First-principles data

PdTeS (space group C2/m) was studied in r2SCAN meta-GGA, where its elastic constant (C46) equals 9.9 GPa.
SiSe (space group Pnma) was studied in r2SCAN+rVV10, where its bulk modulus equals 22 GPa.